Simulation summary

formula; symmetry; method; stabilisation of the most favourable collinear or non-collinear magnetic structure with respect to FM [meV per magnetic atom]
orthorhombic Mn1 Pt5; Cmmm, #65; r2SCAN; 10